Simulation summary

Compound & Space group & System & Functional & Remark & Result \\
\hline
RbF·H2O & Pnma & - & HSE & - & computed band-gap energy 7.50 eV \\
hcp Cd & - & uniaxial [11-20] strain of -2.25%, laterally clamped & MACE-MPA-0 (machine-learned potential) & without LO-TO splitting & highest phonon wavenumber at q = 0 (without LO–TO splitting) 88 cm^-1 \\
hübnerite (MnO4W) & - & neutral vacancy on the W sublattice (VW), W-rich limit & r2SCAN+U & - & energy of formation 11.10 eV \\
Cl5CuTlV & C2/c, No. 15 & - & r2SCAN+U+rVV10 shifted to the HSE06 gap & - & n_∞ 2.28; ion-clamped dielectric constant 5.18; real part of the complex refractive index at 589 nm 2.20; birefringence in the long-wavelength limit 0.361; Δn at 589 nm 0.467; optical absorption edge at 1 μm⁻¹ (direct transitions only) 1.79 eV \\
NbSeTe & P3m1, No. 156 & - & r2SCAN+rVV10 & - & ρ × λ (worst axis) 33.0 ×10⁻¹⁶ Ω m² \\
fcc Pt(100)/cubic InP(100), lattice match 3 & - & - & r2SCAN+rVV10 & this method failed a lab check: work of separation & interfacial work of separation 3.70 J/m^2 \\
Ga3GeRu4 & Pmmm, No. 47 & - & r²SCAN & - & interband contribution to ε_2 at 0.5 eV 37; interband contribution to ε_2 at 0.75 eV 11; interband contribution to ε_2 at 1 eV 5.1; interband contribution to ε_2 at 1.25 eV 2.9; interband contribution to ε_2 at 1.5 eV 2.5; interband contribution to ε_2 at 2 eV 6.2 \\
V7Mo & P4/mmm & - & AM05 & - & near-Fermi-level density of states (DOS, window half-width ≈ 0.2 eV) 1.513 states/eV per atom \\
AgIn2Y6 & P4_2/mnm, No. 136 & - & r²SCAN & - & atomisation energy per atom 3.94 eV atom⁻¹; mass density 5.69 g cm⁻³ \\
MnFeAl & P4/nmm & - & r²SCAN & - & G-modulus 56.6 GPa; Young's modulus (Y) 144 GPa; Poisson's ratio (μ) 0.28; mass density 5.70 g cm⁻³; bulk modulus 105 GPa; universal anisotropy 3.3 \\
Mg2O8Zr3 & C2/m, No. 12 & - & r²SCAN & - & ΔH_f -3.33 eV atom⁻¹ \\
film of orthorhombic Ca2Sn(001) on ferroelectric orthorhombic HfO2(100) & - & - & r2SCAN+rVV10 with HSE06 band edges & - & valence band step from HfO2 to Ca2Sn 5.17 eV; conduction band step from HfO2 to Ca2Sn -0.491 eV \\
Cu2MgNd2 & P4/mbm, No. 127 & - & r²SCAN & - & avg. Bader vol. (Nd) 23.1 Å³; avg. Bader vol. (Mg) 15.8 Å³; avg. Bader vol. (Cu) 27.1 Å³ \\
Pt5SnSb & P4/mmm & In substituting for Sb, 1 in 4 & r2SCAN-L & doubtful: the average over energy may be far from the value at the Fermi level itself, and can even change the other way & near-Fermi-level density of states (DOS, window half-width ≈ 0.4 eV) 0.312 states/eV per atom \\
CrN5Ti3V & R3m, No. 160 & - & MACE-MPA-0 (machine-learned potential) & - & ΔH_f -1.37 eV atom⁻¹ \\
In4Se3 & Pnnm, No. 58 & - & r2SCAN+rVV10 & - & In phonon band center 96 cm^-1; Se phonon band center 126 cm^-1 \\
TaPt2Ag & I4/mmm & - & PET-OMat-S (machine-learned potential) & - & Voigt–Reuss–Hill shear modulus 76.79 GPa; isotropic Young's modulus in the Voigt–Reuss–Hill (VRH) scheme 205.9 GPa; C11 271.8 GPa; C12 183.2 GPa; C13 177.1 GPa; C33 330.2 GPa \\
AgGaMg2Zn & P2_1/m, No. 11 & - & r²SCAN & - & elastic stiffness C46 -6.3 GPa \\
InSb2Te4 & R-3m, No. 166 & two-dimensional (2D) nanosheet, 2 monolayers & rev-vdW-DF2 & doubtful: two programs disagree under rev-vdW-DF2 & cleavage energy 0.43 J/m^2 \\
AlCdCuS3 & Cm, No. 8 & for T = 300 K & r²SCAN & - & grain-interior phonon thermal conductivity parallel to a at 100 nm grain size 2.0 W/m-K; κ_L ∥ b (within one 100 nm grain) 3.8 W/m-K; intragrain lattice thermal conductivity along c for a grain size of 100 nm 1.9 W/m-K \\
GeLa2Ni & Pnma, No. 62 & - & r²SCAN & - & V_zz at the Ni nucleus 10.9 ×10²¹ V/m²; EFG asymmetry parameter η at the Ni site 0.02; absolute value of the nuclear quadrupole coupling constant of nickel 42.9 MHz; highest Ni NQR frequency 21.4 MHz; V_zz at the Ge nucleus 2.47 ×10²¹ V/m²; EFG asymmetry parameter η at the Ge site 0.02 \\
Pd3Pt3Zn2 & Pmmm, No. 47 & - & r²SCAN & - & average volume per atom 14.6 Å³ per atom \\
Ga2Ir2PdZnZr3 & Amm2, No. 38 & - & r²SCAN & - & interband contribution to ε_2 at 3 eV 16; interband contribution to ε_2 at 5 eV 12 \\
BSe3Tl & Cc, No. 9 & - & r2SCAN + spin-orbit coupling & The undoped crystal's own electrons and holes change the coefficient by 10 μV/K or more up to 10¹⁸ per cm³ at 900 K, and the second set's often at heavier doping and lower temperature too. Those values hang on the gap, and on giving electrons and holes the same relaxation time. r2SCAN usually makes a gap too narrow. HSE06 gives these bands a gap of 1.56 eV & S (undoped, 600 K) -468 μV K⁻¹; S (undoped, 900 K) -300 μV K⁻¹ \\
InIrSr2 & Amm2, No. 38 & - & r²SCAN & - & Re ε_r at 633 nm wavelength -1.3; imaginary part of the dielectric function at 633 nm 12 \\
AlGaN4Sc2 & C2/m, No. 12 & +2.4% equibiaxial strain in (001) & r²SCAN & - & lowest optical phonon frequency at Γ (imaginary shown as negative) 97.00 cm^-1; average high-frequency dielectric constant 7.627; static refractive index n(0) averaged over directions 2.762 \\
cubic CoAl(100)/orthorhombic AuSn4(010) & - & - & r2SCAN+rVV10 & - & interfacial work of separation 3.92 J/m^2; shortest nearest-neighbour distance across the interface 2.60 Å; contact potential difference -0.26 eV \\
Lu2N & P-3m1, No. 164 & - & optB88-vdW & doubtful: the cell isn't fully relaxed & average volume per atom 18.7 Å³ per atom \\
GeS2 & I-42d, No. 122 & S-on-Ge antisite (SGe) & r2SCAN with HSE06 band edges & - & transition level ε(+2/+1) measured from the VBM 0.53 eV; transition level ε(+2/+1) measured down from the CBM 3.17 eV; transition level ε(+1/0) measured from the VBM 1.08 eV; transition level ε(+1/0) measured down from the CBM 2.62 eV; transition level ε(0/-1) measured from the VBM 2.16 eV; transition level ε(0/-1) measured down from the CBM 1.54 eV \\
Sr3Al & P4/mmm & - & r²SCAN & - & atomisation energy per atom 2.30 eV atom⁻¹; mass density 2.79 g cm⁻³ \\
C9H5ClN2OS & P-1, No. 2 & - & r2SCAN+rVV10 shifted to the HSE06 gap & - & n_∞ 1.84; ion-clamped dielectric constant 3.40; real part of the complex refractive index at 589 nm 1.90; birefringence in the long-wavelength limit 0.428; Δn at 589 nm 0.499; Abbe number V_d 20 \\
BeCd2Te3 & P3m1, No. 156 & +1.2% equibiaxial strain in (0001) & DD-r2SCANH+SOC & - & computed direct gap E_g,dir 1.974 eV \\